formula  symmetry  method  remark  result
ZnO (zinc oxide)  P6_3/mmc  PBE+D3(BJ)  doubtful  unit-cell volume (Z = 2) 55.91 Å³; volume per atom 13.98 Å³
Hf2WPd  P4/mmm  BEEF-vdW  -  unit-cell volume 74.18 Å³; number of formula units Z 1; volume per atom 18.54 Å³
cubic perovskite lithium tantalate  -  r2SCAN meta-GGA  -  unit-cell volume 60.70 Å³; number of atoms in the cell 5
CoRu3  P-6m2  DFT (PBE)  doubtful  unit-cell volume 52.24 Å³; number of formula units Z 1; volume per atom 13.06 Å³
TaGa2Ge2  I4/mmm  r2SCAN meta-GGA  -  unit-cell volume (Z = 2) 185.2 Å³
Ba5Nb4O15  P-3m1  DFT (PBEsol)  -  unit-cell volume 337.7 Å³; number of formula units Z 1
ZrRuFePb  F-43m  r2SCAN meta-GGA  -  unit-cell volume (16 atoms) 264.1 Å³
Zr2Cu3P4  Pm  r2SCAN meta-GGA  -  unit-cell volume 149.7 Å³; number of formula units Z 1; volume per atom 16.63 Å³
CuMgBeInTe4  I-4  r2SCAN+rVV10  -  unit-cell volume 457.1 Å³; number of atoms in the cell 16; volume per atom 28.57 Å³
Tl3WO3F3  R3  SevenNet-0 (machine-learned potential)  -  unit-cell volume (hexagonal axes, 30 atoms) 600.0 Å³
ZrMnP  Pnma  DFT (PBE)  -  unit-cell volume 175.7 Å³; number of atoms in the cell 12
Cs2GeSnBr2Cl4  I4/mmm  DFT (PBEsol)  -  unit-cell volume 644.5 Å³; number of formula units Z 2